According to PBEsol, cesium graphite (space group P6/mmm) has a volume of the conventional unit cell of 125.2 Å³ and a number of atoms in the cell of 9.
According to PBEsol, Ga₂AlPAs₂ (space group P3m1) has a volume of the conventional unit cell (6 atoms) of 131.4 Å³.
According to r2SCAN+rVV10, TiTaCS₂ (space group P3m1) has a volume of the conventional unit cell (5 atoms) of 76.75 Å³ and a volume per atom of 15.35 Å³.
At the r2SCAN level, V₃Mn₂Co (space group P4/mmm) shows a volume of the conventional unit cell (6 atoms) of 75.48 Å³ and a volume per atom of 12.58 Å³.
According to r2SCAN+D4, Cs₂Rb₂OAt₂ (space group I4/mmm) has a volume of the conventional unit cell of 625.8 Å³, a number of formula units Z of 2 and a volume per atom of 44.70 Å³.
According to revPBE+D3, cubic perovskite potassium niobate has a volume of the conventional unit cell (5 atoms) of 64.30 Å³ and a volume per atom of 12.86 Å³.
According to r2SCAN, BeCN2 (space group P21/c) has a volume of the conventional unit cell (Z = 4) of 120.5 Å³ and a volume per atom of 7.530 Å³.
According to PET-OMat-S (machine-learned potential), AgMnZnAsTe₄ (space group I4̄) has a volume of the conventional unit cell of 516.0 Å³ and a number of formula units Z of 2.
According to HSE06, Zn₂GaPN₄ (space group Pmn2₁) has a volume of the conventional unit cell of 170.3 Å³, a number of formula units Z of 2 and a volume per atom of 10.64 Å³.
At the r2SCAN level, magnesium pyroarsenate (space group P2₁/c) shows a volume of the conventional unit cell of 520.5 Å³ and a number of atoms in the cell of 44.
According to SCAN+rVV10, HfSi₅N₈ (space group I4̄) has a volume of the conventional unit cell (Z = 2) of 289.7 Å³.
At the MACE-MPA-0 (machine-learned potential) level, MgCdTe₂ (space group Pmn2₁) shows a volume of the conventional unit cell of 286.4 Å³ and a number of formula units Z of 2.
At the MACE-MPA-0+D3(BJ) (machine-learned potential) level, La₂AgAs₂O (space group C2/m) shows a volume of the conventional unit cell of 520.7 Å³, a number of atoms in the cell of 24 and a volume per atom of 21.70 Å³.
According to HISS, Ti₂CAs (space group P6₃/mmc) has a volume of the conventional unit cell (Z = 2) of 103.0 Å³.
According to r2SCAN+rVV10, CsMoO₃F (space group P4̄2₁m) has a volume of the conventional unit cell of 390.0 Å³, a number of formula units Z of 4 and a volume per atom of 16.25 Å³.
At the r2SCAN level, MgAgSb (space group F-43m) shows a volume of the conventional unit cell (Z = 4) of 275.6 Å³.
At the PBE level, wurtzite cadmium telluride (space group P6₃mc) shows a volume of the conventional unit cell of 144.6 Å³, a number of formula units Z of 2 and a volume per atom of 36.15 Å³.
According to HSE06, Sc₆Bi₂PS₃ (space group C2/m) has a volume of the conventional unit cell (24 atoms) of 497.5 Å³ and a volume per atom of 20.73 Å³.
At the LDA level, ReNi₇ (space group P6̄m2) shows a volume of the conventional unit cell of 84.21 Å³ and a number of atoms in the cell of 8.
According to optB88-vdW, Rb₄Ge(P₂S₆)₂ (space group C2/c) has a volume of the conventional unit cell of 2269 Å³, a number of atoms in the cell of 84 and a volume per atom of 27.01 Å³.
At the r2SCAN+U level, Cu₂NiO₃ (space group P2/c) shows a volume of the conventional unit cell (48 atoms) of 480.0 Å³.
At the PBEsol level, SnSi5 (space group Imm2) shows a volume of the conventional unit cell (Z = 2) of 265.2 Å³ and a volume per atom of 22.10 Å³.
According to r2SCAN, Hg₂CdZnS₄ (space group P4̄) has a volume of the conventional unit cell of 577.7 Å³, a number of formula units Z of 3 and a volume per atom of 24.07 Å³.
According to PET-OMat-S+D3(BJ) (machine-learned potential), titanium dioxide (space group P4₂/nmc) has a volume of the conventional unit cell (6 atoms) of 59.13 Å³.
At the PET-OMat-S (machine-learned potential) level, PbCdSn₂Te₄ (space group C2/m) shows a volume of the conventional unit cell of 520.3 Å³, a number of formula units Z of 2 and a volume per atom of 32.52 Å³.
At the HSE06+D3 level, KSnAs (space group P6₃mc) shows a volume of the conventional unit cell of 177.7 Å³ and a number of formula units Z of 2.
According to PBEsol, Si₄C₃Ge (space group Cm) has a volume of the conventional unit cell (Z = 2) of 201.1 Å³ and a volume per atom of 12.57 Å³.
According to SG4, La₂AgHg (space group Fm3̄m) has a volume of the conventional unit cell (Z = 4) of 438.7 Å³.
According to r2SCAN, Sc₃Mg₃Pd₂Au (space group P6̄2m) has a volume of the conventional unit cell of 175.7 Å³, a number of atoms in the cell of 9 and a volume per atom of 19.52 Å³.
At the r2SCAN level, tantalum dihydride (space group P6₃mc) shows a volume of the conventional unit cell (Z = 2) of 46.14 Å³.
According to LDA, Hf4AlC2As (space group P-6m2) has a volume of the conventional unit cell (8 atoms) of 124.5 Å³ and a volume per atom of 15.56 Å³.
At the Stillinger-Weber (force field) level, Zn₂SSe (space group P4̄m2) shows a volume of the conventional unit cell (4 atoms) of 85.91 Å³.